C15H12N6OPbS2 in P-1 by r2SCAN+rVV10 → unit cell volume (74 atoms) 852.5 Å³, volume per atom 11.52 Å³
CaCd3Si in P4/nmm by PET-MAD-S 1.6 (machine-learned potential) → unit cell volume (Z = 2) 228.5 Å³, volume per atom 22.85 Å³
In3Ga2P3Sb2 in Cm by hybrid DFT (HSE06) → unit cell volume 533.9 Å³, number of formula units Z 2, volume per atom 26.70 Å³
AlVO2Se2 in Cmmm by PET-OMat-S (machine-learned potential) → unit cell volume (12 atoms) 186.0 Å³
Sn2P2Se6 in P21/c by revPBE (remark: it relaxed far from the starting structure) → unit cell volume (Z = 2) 595.6 Å³
LiScPtSn in F-43m by DFT (LDA) → unit cell volume 260.6 Å³, number of formula units Z 4
BaC2 in C2/c by SevenNet-0 (machine-learned potential) (remark: doubtful: it relaxed to a cell whose proportions differ from the given one's by over 8%) → unit cell volume 282.7 Å³, number of atoms in the cell 12
Ag2PbSnS4 in C2/m by DFT (PBE) → unit cell volume (Z = 2) 342.9 Å³
LaAgPb in P63mc by DFT (r2SCAN) → unit cell volume (Z = 2) 165.7 Å³
TlNa2AgO2 in I4mm by DFT (PBEsol) → unit cell volume 207.3 Å³, number of formula units Z 2
ordered In0.5Al0.5Sb in P63mc by rev-vdW-DF2 → unit cell volume (8 atoms) 240.6 Å³
Pb2HfNbO6 in I4mm by DFT (r2SCAN) → unit cell volume (20 atoms) 278.5 Å³
CdSbP in P4122 by DFT (r2SCAN) → unit cell volume (12 atoms) 323.6 Å³
AgZnIn2 in Amm2 by DFT (r2SCAN) → unit cell volume (Z = 2) 166.7 Å³
Hg7S4Te3 in R3m by DFT (r2SCAN) → unit cell volume (hexagonal axes) 1255 Å³, number of atoms in the cell 42
CuAlC4N4 in P-43m by DFT (r2SCAN) → unit cell volume (Z = 1) 196.9 Å³